DFT results

With GGA-PBE, we obtain for body-centered tetragonal In a volume of the unit cell (2 atoms) of 55.02 Å³ and a volume per atom of 27.51 Å³. With r2SCAN meta-GGA, we obtain for UIrSn2 intermetallic (Immm, #71) a volume of the unit cell of 750.5 Å³ and a number of atoms in the cell of 32. Calculations on the potassium silver tantalum sulfide K2AgTaS4 (Fddd, #70) with r2SCAN+rVV10 yield a volume of the unit cell (Z = 8) of 1729 Å³. With r2SCAN meta-GGA, we obtain for Sc3Ru2PtGa3 (P-62m) a volume of the unit cell (9 atoms) of 151.8 Å³ and a volume per atom of 16.87 Å³. With MACE-MPA-0 (machine-learned potential), we obtain for Hf2ZrSiO8 (Pmm2, #25) a volume of the unit cell (Z = 1) of 131.9 Å³. With GGA-PBEsol, we obtain for the lutetium tungsten oxide LuWO4 (P2/c, #13) a volume of the unit cell (Z = 2) of 140.1 Å³. Calculations on Ni2MoO6 (P1) with r2SCAN+U yield a volume of the unit cell of 555.8 Å³ and a number of formula units Z of 5. With optPBE-vdW, we obtain for Sc4ZrTaCo6 intermetallic (I4/mmm, #139) a volume of the unit cell (24 atoms) of 370.8 Å³.